DFT results

Ge1 Ir1 Ru1 Ti1 (#99) by MACE-MPA-0 (machine-learned potential) => formation energy -0.54 eV per atom
I6 Pd1 Rb2 (#139) by r2SCAN+rVV10 => formation energy -0.87 eV per atom
B1 Hg3 O3 (#148) by r²SCAN => formation energy -1.08 eV per atom
Ge1 Pb1 S2 (#11) by rev-vdW-DF2 => formation energy -0.42 eV per atom
Mn1 O3 Rb2 (#15) by r2SCAN+U => formation energy -1.76 eV per atom
Li1 O6 Rh1 Si2 (#15) by r²SCAN => formation energy -2.37 eV per atom
Br1 Hg1 Li1 Se1 (#25) by HSE06 => formation energy -0.97 eV per atom
U4ZrTi (Pmmm) by r²SCAN => formation energy 0.03 eV per atom
Br2 Cs1 In1 (#74) by r²SCAN => formation energy -1.37 eV per atom
Ca1 Cl2 Cs1 N3 (#10) by r2SCAN+rVV10 => formation energy -1.37 eV per atom
F2 Pb1 (#129) by r2SCANh => formation energy -2.53 eV per atom; vs measured: F2 Pb1 (phase not stated): formation enthalpy -677 kJ/mol, or -2.34 eV/atom (298 K)
TmAu3 (C2/m) by PBE => formation energy -0.71 eV per atom
O3-NaCoO2 by r2SCAN+U => formation energy -1.53 eV per atom
NaTaN2 (R-3m) by r²SCAN => formation energy -1.12 eV per atom
Ba1 F5 La1 (#160) by r²SCAN => formation energy -4.32 eV per atom
Ag1 I2 K1 (#140) by PBEsol => formation energy -0.82 eV per atom
Na2 O6 Te1 Zn2 (#20) by r²SCAN => formation energy -1.59 eV per atom
Li3AgCr2O8 (P-1) by r²SCAN => formation energy -1.86 eV per atom
Ca3 H1 Sn1 (#221) by r²SCAN => formation energy -0.56 eV per atom
S1 Sb2 Se2 (#62) by r2SCAN+rVV10 => formation energy -0.29 eV per atom
Lu5IrSb2 (I4/mcm) by r²SCAN => formation energy -0.96 eV per atom
B1 Pd6 Sn2 (#225) by r²SCAN => formation energy -0.41 eV per atom
Mg3 Sc1 (#221) by PET-MAD-S 1.6 (machine-learned potential) => formation energy -0.03 eV per atom
TiP2 (P6/mmm) by PBE (remark: doubtful: it includes the strain energy of another functional's geometry) => formation energy -0.09 eV per atom